First-principles data

| Crystal | Symmetry | Case | Functional | Remark | Result |
|---|---|---|---|---|---|
| BaSrO2 | R-3m | - | r2SCAN | - | electron density of states mass 1.2 m_e; effective density of conduction states at 300 K 3.4e+19 per cm³; distance to the next conduction band 3.23 eV; hole mass 1.9 m_e; hole density of states mass 6.7 m_e; effective density of valence states at 300 K 4.3e+20 per cm³ |
| Cu2Sc2O5 | Pna21 | (110) surface, ending in CuO over half a plane of Sc2O2 and ScO3, from the bulk band edges | r2SCAN | - | surface electron affinity 3.42 eV |
| YFe3Si2 | P6/mmm | (21-32) surface | r2SCAN | - | surface energy 2.04 J/m² |
| VW3S7Se | Pm, no. 6 | neutral vacancy on the S sublattice (site 2 of 7), 24-atom supercell | r2SCAN | - | density of states within about 0.4 eV of the Fermi level 0.307 states/eV per atom |
| AlNbZr | Amm2, no. 38 | - | r2SCAN | - | energy of formation -0.35 eV per atom |
| FeWB metallic glass (atomic ratio Fe:W:B = 64:8:28) | - | - | r2SCAN | a learned potential made the glass | harmonic heat capacity (100 K) 0.190 J/(g K); harmonic heat capacity (150 K) 0.274 J/(g K); harmonic heat capacity (200 K) 0.328 J/(g K); harmonic heat capacity (250 K) 0.364 J/(g K); harmonic heat capacity (300 K) 0.388 J/(g K); harmonic heat capacity (400 K) 0.418 J/(g K) |
| Pd6NbMg | P4/mmm, no. 123 | - | r2SCAN | - | density 10.31 g/cm³; mean distance to the nearest neighbour 2.755 Å; lattice constant a 3.941 Å; lattice constant c 7.835 Å; mean distance from the Nb site to its 12 nearest neighbours 2.758 Å |
| (110)-oriented CoFe4Zr5 surface | P4/mmm, no. 123 | slab thickness = 8.9 Å | r2SCAN | doubtful | work function 4.13 eV |
| LaNiAs2 | I-4m2 | - | r2SCAN | - | permittivity at 633 nm (ε1) 3.8; permittivity at 633 nm (ε2) 15 |
| FeCrAs2 | Pnnm, no. 58 | double counting: fixed, bands: r2scan, kelvin: 600 | r2SCAN+DMFT at 600 K with a fixed double counting | - | magnetic ions' share of the states at the poorer edge of the gap by DMFT, taken as 0 if there is no gap or a wide band sets it 0.00 % |
| Mg4Te3S | Pmm2 | - | r2SCAN+rVV10 | - | energy above hull 44 meV/atom; cohesive energy 3.38 eV/atom; density 3.51 g/cm³; formation energy with spin-orbit coupling -1.146 eV/atom |
| Mn2TiAs4 | C2/m, no. 12 | - | r2SCAN | - | plasma frequency 2.80 eV; rms Fermi velocity 3.63 ×10⁵ m/s; resistivity times mean free path 25.0 ×10⁻¹⁶ Ω m²; lowest plasma frequency 1.35 eV; highest plasma frequency 3.36 eV; resistivity times mean free path along best axis 17.2 ×10⁻¹⁶ Ω m² |